Calculated properties

## Ga₂TeSe₂ (space group I4₁md), Se-site vacancy
HSE06 results
remark: further charges may be stable
(+2/0) defect level above the top of the valence band: 0.47 eV
(+2/0) defect level below the bottom of the conduction band: 2.05 eV
(0/−2) defect level above the top of the valence band: 1.83 eV
(0/−2) defect level below the bottom of the conduction band: 0.70 eV

## bixbyite In2O3 (space group Ia-3), C on O's site next to a vacancy of O
r²SCAN results
remark: C_O–v_O(+8) may not be converged; C_O–v_O(+6) may not be converged; the host may rearrange around C_O–v_O(+8)
(+8/+6) defect level above the top of the valence band: -0.13 eV

## Lu5GaS9 (space group P-1), interstitial S
HSE06 results
(+2/0) defect level above the top of the valence band: 0.62 eV
(+2/0) defect level below the bottom of the conduction band: 2.14 eV
(0/−2) defect level above the top of the valence band: 2.61 eV
(0/−2) defect level below the bottom of the conduction band: 0.15 eV

## 3C-GaP, P-site vacancy
HSE06 results
remark: further charges may be stable
(+1/0) defect level above the top of the valence band: 1.35 eV
donor ionization energy (+1/0): 0.92 eV
acceptor ionization energy (0/−1): 1.44 eV
(0/−1) defect level below the bottom of the conduction band: 0.83 eV
(−1/−2) defect level above the top of the valence band: 1.78 eV
(−1/−2) defect level below the bottom of the conduction band: 0.48 eV

## Tl₃Cu₃Ta₂S₈ (space group C2), substitutional Ti impurity at the Ta site
r2SCAN+rVV10 with HSE06 band edges results
remark: further charges may be stable
acceptor ionization energy (0/−1): 0.23 eV
(0/−1) defect level below the bottom of the conduction band: 2.39 eV

## andalusite (Al₂SiO₅), Al-on-Si antisite defect
HSE06 results
remark: further charges may be stable
(+1/−1) defect level above the top of the valence band: 1.10 eV
(+1/−1) defect level below the bottom of the conduction band: 5.72 eV

## Y₄Si₂O₇S₃ (space group I4₁/amd), Si-site vacancy
HSE06 results
(−2/−4) defect level above the top of the valence band: 1.77 eV
(−2/−4) defect level below the bottom of the conduction band: 1.76 eV

## Ra₂SrSe₃ (space group P-3m1), H interstitial
r2SCAN+rVV10 with HSE06 band edges results
(+1/−1) defect level above the top of the valence band: 1.62 eV
(+1/−1) defect level below the bottom of the conduction band: 1.34 eV

## Ca₃SeS₂ (space group P-3m1), Se-site vacancy
DD-RSH-CAM results
remark: further charges may be stable
(+2/+1) defect level above the top of the valence band: 1.98 eV
(+2/+1) defect level below the bottom of the conduction band: 1.86 eV
(+1/0) defect level above the top of the valence band: 2.99 eV
donor ionization energy (+1/0): 0.85 eV

## SrMg₂Bi₂ (space group P-3m1), substitutional C impurity at the Bi site
r2SCAN+rVV10 with HSE06 band edges results
acceptor ionization energy (0/−1): 0.02 eV
(0/−1) defect level below the bottom of the conduction band: 1.10 eV

## rocksalt BaS, substitutional N impurity at the S site
HSE06 results
remark: further charges may be stable
(+2/0) defect level above the top of the valence band: 1.20 eV
(+2/0) defect level below the bottom of the conduction band: 1.92 eV
acceptor ionization energy (0/−1): 2.16 eV
(0/−1) defect level below the bottom of the conduction band: 0.95 eV

## MgGeTeO₆ (space group P-31c), substitutional Sb impurity at the Te site
r2SCAN with HSE06 band edges results
remark: further charges may be stable
acceptor ionization energy (0/−1): 1.72 eV
(0/−1) defect level below the bottom of the conduction band: 3.01 eV

## Ba₂GeS₄ (space group Pnma), S-site vacancy
DD-RSH-CAM results
remark: further charges may be stable; The perfect crystal gains by a distortion that a defect or a carrier set off in another calculation, so it is probably unstable at 0 K, and these numbers are for the undistorted form; From another starting structure this defect rearranged the whole cell, so a lower form exists, its energies are upper limits, and its levels may be wrong
(+2/+1) defect level above the top of the valence band: 1.75 eV
(+2/+1) defect level below the bottom of the conduction band: 2.33 eV
(+1/0) defect level above the top of the valence band: 1.84 eV
donor ionization energy (+1/0): 2.24 eV

## cotunnite-type CaH₂ (space group Pnma), substitutional Na impurity at the Ca site
HSE06 results
(+1/−1) defect level above the top of the valence band: 1.46 eV
(+1/−1) defect level below the bottom of the conduction band: 2.60 eV

## BN (space group F-43m), N vacancy
HSE06 results
remark: v_N(-3) can rearrange into a lower defect; v_N(-3) has rearranged away from the named sites; v_N can rearrange into a lower defect; at or just beyond a band edge in HSE06
(−1/−3) defect level above the top of the valence band: 5.92 eV
(−1/−3) defect level below the bottom of the conduction band: -0.13 eV

## monoclinic Ga₂O₃, substitutional C impurity at the O site complexed with a substitutional Ti impurity at the Ga site
PBE0 results
remark: C_O–Ti_Ga(+6) has rearranged away from the named sites; C_O–Ti_Ga(+6) may not be converged; the host may rearrange around C_O–Ti_Ga(+5); C_O–Ti_Ga(+5) may not be converged; the host may rearrange around C_O–Ti_Ga(+6)
(+6/+5) defect level above the top of the valence band: 1.25 eV